DFT results

[r²SCAN] BaSiTeO₆ (P312): net magnetic moment = 0.00 μB/formula unit
[r2SCAN+rVV10] cristobalite-type boron arsenate: net magnetic moment = 0.00 μB/formula unit
[revTPSS] sodium manganese germanide (NaMn₂Ge₂) (I4/mmm): net magnetic moment = 0.00 μB/formula unit
[HSE06] InCrFCl₂ (P4/mmm) (remark: other calculations of this phase find no net moment): net magnetic moment = 4.0 μB/formula unit
[HSEsol] cubic Laves phase GdRh₂: net magnetic moment = 6.95 μB/formula unit
[r2SCAN+rVV10] SrCa2P (R-3m): net magnetic moment = 0.85 μB/formula unit
[HSE06] gadolinium scandium oxide (Gd₃ScO) (Pm3̄m) (remark: not the ground state): net magnetic moment = 24.72 μB/formula unit
[r2SCAN+rVV10] chromium ruthenium bromide (CrRuBr₆) (C2/m) (remark: another spin order may be lower): net magnetic moment = 5.11 μB/formula unit
[r²SCAN] BaMgTiTe4 (I-4): net magnetic moment = 0.00 μB/formula unit
[PBE] strontium copper aluminum silicide (SrCuAl₂Si) (I4mm): net magnetic moment = 0.00 μB/formula unit
[r2SCAN+U] strontium vanadium oxide (SrVO₃) (P4/mbm): net magnetic moment = 0.00 μB/formula unit
[r²SCAN] titanium gallium nitride (Ti₃Ga₂N) (P4₁32): net magnetic moment = 0.00 μB/formula unit
[r²SCAN] thorium palladium germanide (ThPdGe) (P6₃mc): net magnetic moment = 0.00 μB/formula unit
[PBE] iron cobalt boride (FeCoB₂) (Pmn2₁): net magnetic moment = 1.13 μB/formula unit
[revTPSS] Mn₂Pt₃ intermetallic (I4/mmm) (remark: not the ground state): net magnetic moment = 8.92 μB/formula unit
[r2SCANh] lithium hafnium titanium nitride (Li₁₈Hf₈TiN₁₈) (P3̄m1): net magnetic moment = 0.00 μB/formula unit
[r²SCAN] Zn2OH(OH) (Pmn21): net magnetic moment = 0.00 μB/formula unit
[r2SCAN+rVV10] cesium scandium oxide (CsScO₂) (I4̄2d): net magnetic moment = 0.00 μB/formula unit
[B3LYP] Ni₃Si (trinickel silicide) (Pm3̄m): net magnetic moment = 0.00 μB/formula unit
[r2SCAN+U] CuRuTeO₆ (C2/c): net magnetic moment = 0.00 μB/formula unit
[r²SCAN] Ba2MnFeO5 (Fmmm) (remark: another spin order may be lower): net magnetic moment = 0.76 μB/formula unit
[r²SCAN] LiAl3B8 (P6/mmm): net magnetic moment = 0.00 μB/formula unit
[r2SCAN+rVV10] cesium bismuth fluoride (CsBi₂F₇) (P3̄m1): net magnetic moment = 0.00 μB/formula unit
[r2SCAN+U] thallium iron rhodium oxide (Tl₂FeRhO₆) (R3): net magnetic moment = 0.00 μB/formula unit